Computed values

Calculations on a (10-1)-oriented InNb2O6 surface (C2/m, No. 12) (terminated by O over O and NbO) with DFT (r2SCAN) yield a work function Φ of 4.8 eV.
With r²SCAN+rVV10, we obtain for a (110)-oriented As2La4Si surface (I-42d, No. 122) (terminated by LaAs over 2 La) a work function Φ of 2.9 eV.
Calculations on a (01-15)-oriented Co2Fe3 surface (R-3m, No. 166) with DFT (r2SCAN) yield a work function Φ of 4.9 eV.
Calculations on a (001)-oriented Ge3Ta4W surface (I4/mcm, No. 140) with DFT (r2SCAN) yield a work function Φ of 4.2 eV.
Calculations on a (10-10)-oriented MgYZn surface (P-62m, No. 189) (terminated by Mg over MgYZn) with DFT (r2SCAN) yield a work function Φ of 3.5 eV.
Calculations on the (111) surface plane of ScGe2 (scandium digermanide) (Cmcm, No. 63) with DFT (r2SCAN) yield a work function Φ of 4.1 eV.
Calculations on the point defect As_{S} (next to 1 Re and 2 W) in a sheet of ReS6TaW (sublattice concentration 1/30) with hybrid DFT (HSE06) yield a work function Φ of 5.9 eV.
With DFT (r2SCAN), we obtain for a (201)-oriented ordered ScSe0.75S0.25 surface (Cmmm, No. 65) a work function Φ of 2.9 eV.
With DFT (r2SCAN), we obtain for a (100)-oriented BaGeIr surface (P4/nmm, No. 129) (film thickness 8.4 Å) a work function Φ of 2.7 eV.
With DFT (r2SCAN), we obtain for a (0001)-oriented Al2NbTi3 surface (P-3m1, No. 164) a work function Φ of 3.4 eV.
Calculations on a (011)-oriented CoReTb surface (Cmcm, No. 63) with DFT (r2SCAN) yield a work function Φ of 3.3 eV.
Calculations on a (010)-oriented Hf2N2TiZr surface (Amm2, No. 38) (film thickness 11.2 Å) with DFT (r2SCAN) yield a work function Φ of 3.6 eV.
Calculations on a (114)-oriented Cu4Pr3Si4 surface (Immm, No. 71) with DFT (r2SCAN) yield a work function Φ of 3.7 eV.
With optPBE-vdW, we obtain for a (11-20)-oriented N4Nb2WZr surface (P3m1, No. 156) (film thickness 5.9 Å) a work function Φ of 4.0 eV.
Calculations on a (111)-oriented InNi4Y surface (F-43m, No. 216) (terminated by half a plane of In over Ni) with DFT (r2SCAN) yield a work function Φ of 4.0 eV.
Calculations on a (100)-oriented Co2Ga8Mn surface (Cmmm, No. 65) with DFT (r2SCAN) yield a work function Φ of 3.9 eV.